Task: estimate the DFT (r2SCAN) result for Cd$_3$Sb$_2$O$_8$ (space group C2/c).
Answer: volume of the unit cell (Z = 4) 677.0 Å³